Calculated properties

r2SCAN+rVV10 with HSE06 band edges run on zinc blende InAs in F-43m, Be at the In position, in the growth environment that most promotes this defect finished: energy of formation for net charge 0 with the electron chemical potential at the VBM = 0.76 eV, energy of formation for net charge -1 with the electron chemical potential at the VBM = 0.78 eV
r2SCAN+rVV10 run on barium selenide (100)/SiC2N4(100) interface finished: work of separation (WoS) = 0.986 J/m2, shortest interatomic distance across the interface = 2.31 Å, interface dipole (ID) = -3.01 eV
r2SCAN+rVV10, against HSE06's band edges run on RuC4O4 in Ibam, N on O's site finished: acceptor energy level EA measured from the top of the valence band = 1.06 eV, depth of the deepest CTL from the closest band edge = 1.06 eV
vdW-DF2 run on TiPdGe in F-43m finished: lowest zone-center optical phonon frequency (negative if imaginary) = 172.8 cm^-1
r²SCAN run on Zr2Pd3Cd intermetallic in P4/mmm finished: net magnetic moment μ = 0.00 μB/atom
HSE run on strontium europium iron oxide (Sr2EuFeO5) in Fmmm finished: theoretical Eg = 2.20 eV
r²SCAN run on PKU-5 (Al4B6O15), (11-20) surface, ending in B over O, from the bulk band edges finished: surface IP = 8.92 eV
r²SCAN run on strontium titanium iridium oxide (Sr2TiIrO6) in Fm-3m finished: C11 = 352 GPa, C12 = 118 GPa, C44 = 83.5 GPa
LDA run on Ta3Ti3Ir2 in R32 (remark: doubtful: it includes the strain energy of another functional's geometry) finished: formation energy per atom = -0.56 eV/atom
LDA run on barium strontium oxide (BaSr5O6) in P-62m finished: electron effective mass m* = 0.67 m0
r²SCAN run on Sm3NiAlS7 in P63 finished: largest local spin moment inside an atomic sphere, neglecting 4f moments = 1.38 μ_B, average spin splitting in the highest 1 eV of occupied states = 0.022 eV, mean spin splitting ⟨ΔEs⟩ of the empty bands (lowest 1 eV) = 0.009 eV, energy change from the most favourable altermagnetic order to the most favourable competing order = 0.0 meV per magnetic atom
r2SCAN + SOC run on monoclinic ZnSiO3 pyroxene, negative charge carriers (e⁻) finished: Seebeck coefficient at 900 K and a carrier concentration of 1e+18 cm⁻³ = -528 μV K⁻¹, Seebeck coefficient at 900 K and a carrier concentration of 1e+19 cm⁻³ = -331 μV K⁻¹, Seebeck coefficient at 900 K and a carrier concentration of 1e+20 cm⁻³ = -150 μV K⁻¹